- Nb4AlC3 (space group P63/mmc): DFT-r2SCAN energy above hull 12 meV/atom, cohesive energy 7.17 eV/atom, states at Fermi level 0.28 per eV per atom, unenhanced Sommerfeld coefficient 5.28 mJ/(mol K²), density 6.95 g/cm³; vs experimental value: density = 6.98 g/cm³
- monoclinic Pd₁₃Ga₅ (space group C2/m): DFT-r2SCAN energy above hull 0.0 meV/atom, cohesive energy 4.31 eV/atom, states at Fermi level 0.24 per eV per atom, unenhanced Sommerfeld coefficient 10.4 mJ/(mol K²), density 10.9 g/cm³
- orthorhombic ZrTaFe (space group Imma): DFT-r2SCAN energy above hull 44 meV/atom, cohesive energy 6.16 eV/atom, states at Fermi level 0.58 per eV per atom, unenhanced Sommerfeld coefficient 4.14 mJ/(mol K²), density 10.43 g/cm³, formation energy with spin-orbit coupling -0.065 eV/atom
- rhombohedral KNi₃(CO₃)₄ (space group R32): r2SCAN+U energy above hull 62 meV/atom, states at Fermi level 0.26 per eV per atom, unenhanced Sommerfeld coefficient 12.0 mJ/(mol K²), density 3.66 g/cm³
- tetragonal Sr₄LaMg₅ (space group P4/mmm): DFT-r2SCAN energy above hull 38 meV/atom, cohesive energy 2.02 eV/atom, states at Fermi level 0.86 per eV per atom, unenhanced Sommerfeld coefficient 20.2 mJ/(mol K²), density 2.83 g/cm³
- orthorhombic LaPtAg (space group Pmma): DFT-r2SCAN energy above hull 67 meV/atom, cohesive energy 4.94 eV/atom, states at Fermi level 0.61 per eV per atom, unenhanced Sommerfeld coefficient 4.29 mJ/(mol K²), density 10.17 g/cm³, formation energy with spin-orbit coupling -0.758 eV/atom
- hexagonal Hf₆CoSi₂ (space group P6̄2m): DFT-r2SCAN energy above hull 87 meV/atom, cohesive energy 6.33 eV/atom, states at Fermi level 0.84 per eV per atom, unenhanced Sommerfeld coefficient 17.82 mJ/(mol K²), density 11.88 g/cm³, formation energy with spin-orbit coupling -0.537 eV/atom
- rhombohedral NiPt₂In₄ (space group R3̄m): DFT-r2SCAN energy above hull 118 meV/atom, cohesive energy 4.06 eV/atom, states at Fermi level 0.52 per eV per atom, unenhanced Sommerfeld coefficient 8.54 mJ/(mol K²), density 10.61 g/cm³, formation energy with spin-orbit coupling -0.389 eV/atom
- orthorhombic SrRhC₂ (space group Amm2): DFT-r2SCAN energy above hull 30 meV/atom, cohesive energy 5.78 eV/atom, states at Fermi level 0.21 per eV per atom, unenhanced Sommerfeld coefficient 2.00 mJ/(mol K²), density 5.73 g/cm³
- BaLa(BO3)2 (space group C2/c): DFT-r2SCAN energy above hull 89 meV/atom, cohesive energy 6.46 eV/atom, states at Fermi level 0.33 per eV per atom, unenhanced Sommerfeld coefficient 7.8 mJ/(mol K²), density 4.47 g/cm³
- trigonal germanium phosphide (GeP) (space group P3̄m1): r2SCAN+rVV10 energy above hull 78 meV/atom, cohesive energy 3.75 eV/atom, states at Fermi level 0.18 per eV per atom, unenhanced Sommerfeld coefficient 0.84 mJ/(mol K²), density 4.39 g/cm³; vs experimental value: GeP (tetragonal high-pressure phase (distorted NaCl), quenched, I4mm): density = 4.9 g/cm³ (X-ray density)
- triclinic Ag₃Zn₂Al₂ (space group P1̄): DFT-r2SCAN energy above hull 30 meV/atom, cohesive energy 2.69 eV/atom, states at Fermi level 0.27 per eV per atom, unenhanced Sommerfeld coefficient 4.41 mJ/(mol K²), density 7.57 g/cm³
- Y2Pd6B (space group R-3m): DFT-r2SCAN energy above hull 0.0 meV/atom, cohesive energy 5.19 eV/atom, states at Fermi level 0.26 per eV per atom, unenhanced Sommerfeld coefficient 5.58 mJ/(mol K²), density 9.43 g/cm³
- cubic Nb₃V (space group Fm3̄m): DFT-r2SCAN energy above hull 57 meV/atom, cohesive energy 5.96 eV/atom, states at Fermi level 0.90 per eV per atom, unenhanced Sommerfeld coefficient 8.48 mJ/(mol K²), density 7.95 g/cm³; vs experimental value: Nb0.75V0.25 (alloy, Im-3m): Sommerfeld coefficient = 7.65 mJ/(mol K²)
- cubic RuPtP (space group F4̄3m): DFT-r2SCAN energy above hull 30 meV/atom, cohesive energy 5.66 eV/atom, states at Fermi level 0.32 per eV per atom, unenhanced Sommerfeld coefficient 2.25 mJ/(mol K²), density 12.57 g/cm³, formation energy with spin-orbit coupling -0.524 eV/atom
- rhombohedral Ti₂Se₃ (space group R3̄): DFT-r2SCAN energy above hull 3 meV/atom, cohesive energy 4.75 eV/atom, states at Fermi level 0.51 per eV per atom, unenhanced Sommerfeld coefficient 6.05 mJ/(mol K²), density 5.38 g/cm³